DFT results

## Ti2IrPt (Cmmm)
r2SCAN results
formation energy relative to the convex hull: 40 meV atom⁻¹
crystal binding energy relative to isolated atoms: 6.48 eV atom⁻¹
electronic DOS g(E_F): 0.70 per eV per atom
bare Sommerfeld coefficient: 6.60 mJ/(mol K²)
D_calc: 13.27 g/cm³
spin-orbit-corrected formation energy per atom: -0.933 eV atom⁻¹

## SnCdSbP (Cc)
r²SCAN, harmonic, at constant volume results
lattice specific heat at 298 K in the harmonic approximation (r2SCAN): 94.0 J/(mol K)

## ZnMoNb2 (P4/mmm), -0.75% uniaxial strain along [110]
PBEsol+DMFT results
coefficient of the T-linear term in the electronic heat capacity: 4.776 mJ/(mol K²)

## SrPdSn3 (I4mm)
r2SCAN results
heat capacity at constant pressure (T = 300 K): 126.0 J/(mol K)
specific heat capacity at 300 K: 0.229 J g⁻¹ K⁻¹
molar electronic heat capacity C_e: 1.0 J/(mol K)

## Cu2OI (I-42d)
r2SCAN results
formation energy relative to the convex hull: 141 meV atom⁻¹
crystal binding energy relative to isolated atoms: 3.32 eV atom⁻¹
electronic DOS g(E_F): 0.48 per eV per atom
bare Sommerfeld coefficient: 4.52 mJ/(mol K²)
D_calc: 6.27 g/cm³
spin-orbit-corrected formation energy per atom: -0.350 eV atom⁻¹

## co-substituted Cu9In4 (Pt on 18/36 Cu sites, Sn on 5/16 In sites)
r2SCAN results
remark: it fails the test of stability
relative volume change upon formation from the pure elements: -9.57 %
Δ_fH: -0.3268 eV/atom
energy relative to competing phases: 0.0837 eV/atom

## Co3Mg2 (C2/m)
r2SCAN results
formation energy relative to the convex hull: 40 meV atom⁻¹
crystal binding energy relative to isolated atoms: 3.48 eV atom⁻¹
electronic DOS g(E_F): 0.66 per eV per atom
bare Sommerfeld coefficient: 7.75 mJ/(mol K²)
D_calc: 5.42 g/cm³

## Sc4GeTe3 (Cmmm)
r2SCAN results
heat capacity at constant pressure (T = 300 K): 196.8 J/(mol K)
specific heat capacity at 300 K: 0.309 J g⁻¹ K⁻¹
molar electronic heat capacity C_e: 2.4 J/(mol K)

## HfNb3C4 (Pm-3m)
PBEsol, harmonic, at constant volume results
PBEsol harmonic phonon heat capacity C_V at 298 K: 147.2 J/(mol K)

## CaO (P63/mmc)
PBEsol results
wavenumber of the lowest-lying optical phonon at the Brillouin zone centre (negative if imaginary): 200.4 cm⁻¹
coefficient of linear expansion at 300 K averaged over the three principal axes: 9.346 10⁻⁶/K
linear thermal expansion coefficient perpendicular to the c axis at 300 K: 7.771 10⁻⁶/K
c-axis coefficient of thermal expansion (CTE) at 300 K: 12.49 10⁻⁶/K
Grüneisen parameter at 300 K: 1.217
isobaric heat capacity at 300 K: 42.08 J/(mol K)
experiment: CaO (Fm-3m): linear thermal expansion coefficient 13.12 10⁻⁶/K (298 to 1273 K), linear thermal expansion coefficient 13.5 10⁻⁶/K (273 to 973 K), linear thermal expansion coefficient 13.8 10⁻⁶/K (273 to 1973 K), Grüneisen parameter 1.27; CaO (rock salt, Fm-3m): heat capacity 42.6 J/(mol K) (293 K)

## Bi2CoPd3O8 (P-1)
r²SCAN+U results
formation energy relative to the convex hull: 0.0 meV atom⁻¹
electronic DOS g(E_F): 0.20 per eV per atom
bare Sommerfeld coefficient: 6.7 mJ/(mol K²)
D_calc: 8.97 g/cm³
spin-orbit-corrected formation energy per atom: -0.994 eV atom⁻¹

## HfTiTe4 (Imma)
PBEsol+DMFT results
coefficient of the T-linear term in the electronic heat capacity: 2.154 mJ/(mol K²)